Task: estimate the r²SCAN result for the (001) surface plane of monoclinic TaBa₂Li₃N₄ (space group C2/c) (14.4 Å thick film).
Answer: surface energy 0.94 J/m2

Q: What does r²SCAN give for the (011̄2) surface plane of rhombohedral Al₂Cr₅C₃ (space group R3̄m)?
A: The surface energy is 1.80 J/m2.

Q: What does r²SCAN give for the (001) surface plane of monoclinic AlNaP (space group C2/m)?
A: The surface energy is 0.27 J/m2.

Task: estimate the r²SCAN result for the (10-10) surface of BaMgO2 (space group P3121).
Answer: surface energy 1.05 J/m2

Q: What does r²SCAN+rVV10 give for the (112̄0) surface plane of hexagonal cesium magnesium bromide (space group P6₃/mmc)?
A: The surface energy is 0.25 J/m2.

Q: What does r²SCAN give for the (101) surface of Np(P2S6)2 (space group I41/a) (ending in 2 S over S and P)?
A: The surface energy is 0.23 J/m2.

Q: What does r²SCAN+D3(BJ) give for the (112̄0) surface plane of hexagonal CuBaSb (space group P6₃/mmc) (9.1 Å thick film)?
A: The surface energy is 0.85 J/m2.

Q: What does r²SCAN give for the (001) surface plane of tetragonal InZr₂Sc (space group I4/mmm)?
A: The surface energy is 1.46 J/m2.